First-principles data

At the GFN1-xTB (tight binding) level, Sn3Ge3Si5C (space group #8) (remark: doubtful: it includes the strain energy of another functional's geometry) shows a ΔE_mix vs. Cm Sn6Si5C and Cm Ge6Si5C of -133.2 meV per atom.